Calculated properties

r2SCAN predicts that hexagonal BaMg2 in P63/mmc, #194 has a Δa/a0 in percent at a ΔV/V0 of 1% of 0.35 and an axial strain εc (%) at a volume strain of 1% of 0.29.
r2SCAN gives V2P in Pnma a Δa/a0 in percent at a ΔV/V0 of 1% of 0.31, a Δb/b (%) per 1% ΔV/V of 0.39 and an axial strain εc (%) at a volume strain of 1% of 0.30.
r2SCAN gives monoclinic Ba2NbN3 in C2/c, #15 a Δa/a0 in percent at a ΔV/V0 of 1% of 0.38, a Δb/b (%) per 1% ΔV/V of 0.32 and an axial strain εc (%) at a volume strain of 1% of 0.30.
r2SCAN gives monoclinic La2AlN3 in C2/c, #15 a Δa/a0 in percent at a ΔV/V0 of 1% of 0.47, a Δb/b (%) per 1% ΔV/V of 0.32 and an axial strain εc (%) at a volume strain of 1% of 0.21.
r2SCAN+rVV10 predicts that kawazulite (Bi2Te2Se) has a Δa/a0 in percent at a ΔV/V0 of 1% of 0.17 and an axial strain εc (%) at a volume strain of 1% of 0.67.
r2SCAN+rVV10 gives cristobalite-like germanium(IV) selenide in I-42d, #122 a Δa/a0 in percent at a ΔV/V0 of 1% of 0.66 and an axial strain εc (%) at a volume strain of 1% of -0.32.